Task: estimate the PBEsol result for Sc3ZnC (space group Cmcm).
Answer: unit-cell volume 349.4 Å³ and number of atoms in the cell 20

Task: estimate the r2SCAN result for ScCoInAl4 intermetallic (space group #123).
Answer: unit-cell volume 118.0 Å³ and number of atoms in the cell 7